First-principles data

At the DFT (r2SCAN) level, orthorhombic TlF3 (thallic fluoride) (space group Pnma, orthorhombic) (300 K) shows a cubic anharmonic force as a percentage of the harmonic force at classical thermal displacements of 19, a four-phonon scattering as a percentage of all scattering of heat-carrying phonons of 11 and a 100 × κ_C/(κ_P + κ_C) of 20.
At the DFT (r2SCAN) level, orthorhombic BeNa2Se2 (space group Ibam, orthorhombic) (300 K) shows a cubic anharmonic force as a percentage of the harmonic force at classical thermal displacements of 24, a four-phonon scattering as a percentage of all scattering of heat-carrying phonons of 13 and a 100 × κ_C/(κ_P + κ_C) of 9.
At the DFT (r2SCAN) level, monoclinic Ag2CdS2Se2Si (space group C2, monoclinic) (300 K) shows a cubic anharmonic force as a percentage of the harmonic force at classical thermal displacements of 22, a four-phonon scattering as a percentage of all scattering of heat-carrying phonons of 32 and a 100 × κ_C/(κ_P + κ_C) of 28.
According to r2SCAN+rVV10, tetragonal AgCu2Se4Ta (space group P-42m, tetragonal) (300 K) has a cubic anharmonic force as a percentage of the harmonic force at classical thermal displacements of 20, a four-phonon scattering as a percentage of all scattering of heat-carrying phonons of 20 and a 100 × κ_C/(κ_P + κ_C) of 1.
According to DFT (r2SCAN), orthorhombic BaGeO4Pb (space group P2_12_12_1, orthorhombic) (600 K) has a cubic anharmonic force as a percentage of the harmonic force at classical thermal displacements of 25, a four-phonon scattering as a percentage of all scattering of heat-carrying phonons of 23 and a 100 × κ_C/(κ_P + κ_C) of 44.
According to DFT (r2SCAN), alpha-AlF3 (space group R-3c) (at 600 K) has a cubic anharmonic force as a percentage of the harmonic force at classical thermal displacements of 19, a four-phonon scattering as a percentage of all scattering of heat-carrying phonons of 13 and a 100 × κ_C/(κ_P + κ_C) of 9.
At the DFT (r2SCAN) level, cubic FeMnSnTa (space group F-43m, cubic) (600 K) shows a cubic anharmonic force as a percentage of the harmonic force at classical thermal displacements of 19, a four-phonon scattering as a percentage of all scattering of heat-carrying phonons of 7 and a 100 × κ_C/(κ_P + κ_C) of 3.
According to r2SCAN+rVV10, Mg2MnTe3 (space group Cc) (at 300 K) has a cubic anharmonic force as a percentage of the harmonic force at classical thermal displacements of 23 and a four-phonon scattering as a percentage of all scattering of heat-carrying phonons of 24.